| Formula | Symmetry | System | Method | Remark | Result |
|---|---|---|---|---|---|
| Na2LiPSe4 | I-4, #82 | - | HSE06 hybrid DFT | - | unit-cell parameter a 7.146 Å; length of lattice vector c 7.835 Å; mass density 3.319 g/cm^3; average nearest-neighbour interatomic distance 2.466 Å; minimum atomic pair distance r_min 2.209 Å |
| Nb3I7Br | Cm | - | HSE06 hybrid DFT | - | calculated single-layer band gap 1.00 eV |
| Rb3Ta2AsS11 | Cc, #9 | - | r2SCAN+rVV10 | - | electron effective mass m_e* at 9° to [10−1] 0.98 m₀; electron effective mass m_e* at 14° to [101] 3.7 m₀; electron effective mass along the b axis 8.3 m₀ |
| Ca3SiO | Imma | neutral Ca vacancy, site 8g at 0.25 0.52 0.25, Ca-rich | r2SCAN meta-GGA | - | defect formation energy (no ionic relaxation) 2.79 eV; change in total magnetic moment 0.0 Bohr magnetons |
| film of IrRh on a-HfO2 | - | - | r2SCAN meta-GGA | a learned potential made the glass | work function Φ of the detached electrode 4.789 eV; unrelaxed W_sep 1.745 J m⁻² |
| Hf3Rh2Pd | P4/mmm | - | r2SCAN meta-GGA | - | Hf 5d projected DOS at the Fermi level (states/eV per Hf atom) 0.81; Rh 4d projected DOS at the Fermi level (states/eV per Rh atom) 0.62; Pd 4d projected DOS at the Fermi level (states/eV per Pd atom) 0.28 |
| Ru5RhGa6 | Immm, #71 | - | r2SCAN meta-GGA | - | calculated electronic band gap 0.0 eV |
| TlNi2IrO6 | R3, #146 | - | r2SCAN+U | - | plasma frequency 0.61 eV; RMS Fermi velocity 1.08 ×10⁵ m/s; product of electrical resistivity ρ and carrier mean free path λ 153 ×10⁻¹⁶ Ω m²; smallest principal plasma frequency 0.59 eV; plasma frequency along the direction where it is highest 0.61 eV; product of resistivity and electron mean free path along the most favourable axis 152 ×10⁻¹⁶ Ω m² |
| HfMoS3Te | P3m1 | - | r2SCAN+D3(BJ) | - | volume per atom 21 Å³/atom |
| Li2Zn(CO3)2 | R-3 | - | r2SCAN meta-GGA | - | mean net atomic charge of Li from Bader analysis 0.91 e; mean net atomic charge of Zn from Bader analysis 1.45 e; mean net atomic charge of C from Bader analysis 2.37 e; mean net atomic charge of O from Bader analysis -1.33 e |
| C10H5Cl2NO2 | P-1, #2 | - | r2SCAN+rVV10 | - | principal EFG component V_zz at the N site -7.68 ×10²¹ V/m²; η of the EFG at N 0.05; N NQCC (absolute value) 3.79 MHz; highest NQR transition frequency for N 2.90 MHz |
| C4H6Cl2N2OV | P-1, #2 | - | r2SCAN+rVV10 | - | number of 3d electrons per vanadium atom in filled states 3.2; normalized first moment of the occupied V 3d projected density of states about the VBM -3.12 eV; number of 2p electrons per carbon atom in filled states 2.7; normalized first moment of the occupied C 2p projected density of states about the VBM -6.12 eV; number of 2p electrons per oxygen atom in filled states 4.5; normalized first moment of the occupied O 2p projected density of states about the VBM -3.70 eV |
| Hf4AsC2S | P-6m2, #187 | - | DFT (PBEsol) | - | minimum optical phonon frequency ω_min at the Γ point (imaginary modes negative) 79.02 1/cm; ab-plane electron-phonon resistivity at 300 K 19.96 uOhm cm; c-axis electron-phonon resistivity at 300 K 42.30 uOhm cm; electron-phonon mass enhancement parameter λ 0.311; electron mean free path at 300 K 8.470 nm |
| Ti8AlGe2 | C2/m, #12 | - | r2SCAN meta-GGA | - | number of 3d electrons per titanium atom in filled states 2.9; occupied Ti 3d band centre relative to E_F -1.34 eV; number of 3p electrons per aluminum atom in filled states 2.7; occupied Al 3p band centre relative to E_F -2.27 eV; number of 4s electrons per germanium atom in filled states 1.4; occupied Ge 4s band centre relative to E_F -9.27 eV |
| Mg2Pd8Ga | C2/m, #12 | - | r2SCAN meta-GGA | - | principal EFG component V_zz at the Mg site -0.42 ×10²¹ V/m²; η of the EFG at Mg 0.34; Mg NQCC (absolute value) 2.03 MHz; highest NQR transition frequency for Mg 0.597 MHz; principal EFG component V_zz at the Ga site -3.24 ×10²¹ V/m²; η of the EFG at Ga 0.72 |
| hexagonal LiIO3 | - | - | r2SCAN meta-GGA | signs depend on the cell's orientation | r33^el 2.83 pm/V; r51^el 2.32 pm/V; r13^el 2.01 pm/V; r41^el 0.00 pm/V |
| TiMoB2 | Amm2, #38 | - | r2SCAN meta-GGA | - | line resistivity at 8 nm linewidth and 300 K (square cross-section, r2SCAN with any spin-orbit coupling correction) 29.6 uOhm cm; Drude momentum relaxation time of electrons at 300 K in r2SCAN, with any spin-orbit coupling correction included 34.5 fs; ρ_ph(77 K) from Ziman's formula (r2SCAN, with any SOC correction) 0.75 uOhm cm; plasma frequency (r2SCAN, with any SOC correction) 3.25 eV; temperature coefficient of the phonon-limited resistivity at 300 K (r2SCAN, with any spin-orbit correction) 0.472 % per K; resistivity anisotropy ρ_max/ρ_min (r2SCAN, with any spin-orbit correction) 1.54 |
| Ti2Ru4RhAl3 | P4mm, #99 | - | DFT (PBEsol) | - | minimum optical phonon frequency ω_min at the Γ point (imaginary modes negative) 74.29 1/cm; ab-plane electron-phonon resistivity at 300 K 14.60 uOhm cm; c-axis electron-phonon resistivity at 300 K 20.16 uOhm cm; electron-phonon mass enhancement parameter λ 0.313; electron mean free path at 300 K 8.939 nm |
| Na2NiS2 | Cmc21 | (001) surface, no spin | r2SCAN+rVV10 | - | E_surf 0.4 J m⁻² |
| Na2YSbTe4 | P2/m, #10 | - | r2SCAN+rVV10 | - | m_h at 11° to [100] 0.17 m₀; effective mass of holes at 11° to the ab-plane normal 0.75 m₀; effective mass of holes in the b direction 0.89 m₀ |
| LiCeBr5 | C2/c, #15 | - | r2SCAN+rVV10 shifted to the HSE06 gap | - | n_∞ 1.99; high-frequency dielectric constant ε_∞ 3.98; refractive index at 589 nm 2.26; birefringence Δn at long wavelengths 0.100; birefringence value (Δn) at λ = 589 nm 0.118; direct absorption edge (α = 1 μm⁻¹) 2.31 eV |
| NbFeIr | Imma, #74 | - | r2SCAN meta-GGA | - | calculated SOC-corrected band gap 0.00 eV |
| Ag2GaAlSe4 | I-4, #82 | Si_Ga | DD-RSH-CAM | - | transition level ε(+/0) measured from the VBM 2.39 eV; donor ionization energy (+/0) 0.02 eV |
| La15GdO24 | C2, #5 | - | r2SCAN and HSE06 | - | frequency ω of the strongest infrared-active mode 285 1/cm; intensity of the strongest IR band 5123 km/mol; total integrated IR intensity 36536 km/mol; ω_LO,max 555 1/cm |